DFT results

GGA-PBEsol run on rock-salt CaTe [Fm-3m] finished: incompressibility = 41 GPa; vs measured: bulk modulus 42 GPa (rock-salt)
PET-OMAD-S (machine-learned potential) run on CdHgSeTe [P3m1] finished: modulus of rigidity (Hill average) = 12.52 GPa, VRH Young's modulus = 34.30 GPa, C11 = 60.43 GPa, C12 = 37.65 GPa, C13 = 31.32 GPa, C33 = 73.82 GPa
r²SCAN run on Mg₂PdPt [I4/mmm, #139] finished: formation energy per atom = -0.83 eV per atom
r²SCAN run on YAuO₂ [R3̄m, #166], temperature: 300, grain: 20 finished: lattice thermal conductivity along the most conductive direction at 300 K (BTE, r2SCAN) = 6.04 W/(m·K), isotopically pure average lattice thermal conductivity at 300 K (r2SCAN, BTE) = 5.39 W/(m·K), fractional four-phonon contribution to the inverse lifetime of heat-carrying phonons at 300 K from Boltzmann transport theory at the r2SCAN level = 22 %, κ-weighted median phonon MFP (r2SCAN, BTE, 300 K) = 8.8 nm